Crystal  Space group  Method  Remark  Result
Fe2MnNi  Fm-3m  MS-PBEl  another spin order may be lower  total spin moment 8.17 μB per formula unit
Ba2MnFeO6  P4/mmm, tetragonal  DFT-r2SCAN  -  total spin moment 7.00 μB per formula unit
Ba3MnGe5O14  P321, trigonal  DFT-r2SCAN  another spin order may be lower  net magnetic moment per f.u. 4.99 μB
Gd5Ga3  P4/ncc  DFT-r2SCAN  -  total magnetic moment 0.00 μB per formula unit
BaFe4O7  P-31c  r2SCAN+U  -  magnetic moment per formula unit 0.00 μB
SrNi4In2  I4/mcm, tetragonal  DFT-r2SCAN  -  total spin moment per formula unit 0.00 μB
Li2Gd2Fe5Cu3  Pmmm, orthorhombic  PBE+U  another spin order may be lower  total spin moment per formula unit 4.18 μB
CdMnCl4  Fdd2, orthorhombic  r2SCAN+U  -  magnetic moment 0.00 μB/formula unit
VNiIrPt  Pmmm  DFT-PBEsol  -  net magnetic moment 0.27 μB per formula unit
MnCo2Sn  Fm-3m  HSE12s  -  total magnetic moment per formula unit 7.36 μB
Ag3BiS3  R3c, rhombohedral  r2SCAN+D4  -  total spin moment per formula unit 0.00 μB
Ba2GdTaO6  Fm-3m, cubic  DFT-r2SCAN  -  total magnetic moment per formula unit 7.0 μB
L12 Ni3Pt  -  DFT-PBE  -  total magnetic moment 2.59 μB per formula unit
SrCaAgF5  P21/c, monoclinic  DFT-r2SCAN  -  magnetic moment per formula unit 0.00 μB
Hf8SbTe7Se32  C2/m, monoclinic  DFT (LDA)  -  total magnetic moment 0.00 μB/formula unit
FeOsRhGe  F-43m  PBEsol+SOC  another spin order may be lower  M_tot 3.96 μB per formula unit
BaCeO2(O2)  P42/mmc, tetragonal  DFT-r2SCAN  -  total spin moment 0.00 μB/formula unit
Sc4Si2N  I4/mmm, tetragonal  DFT-r2SCAN  the magnetic order is undecided  total spin moment 0.68 μB/formula unit
V3IrPt2  Imma, orthorhombic  DFT-r2SCAN  -  magnetic moment 0.1 μB per formula unit
TiVNO7  Pna21, orthorhombic  r2SCAN+rVV10  -  total spin moment 0.00 μB per formula unit
Rb3NiO2  P42/mnm, tetragonal  TASK  -  total magnetic moment per formula unit 1.00 μB
Ba6Sr3In2As6Te3  Aem2, orthorhombic  r2SCAN+rVV10  -  net moment per formula unit 0.00 μB
CuAuF6  P21/c, monoclinic  r2SCAN+U  -  net magnetic moment 0.00 μB per formula unit
AgFeO(SeO3)  Pbca  r2SCAN+U+rVV10  -  total spin moment 0.00 μB/formula unit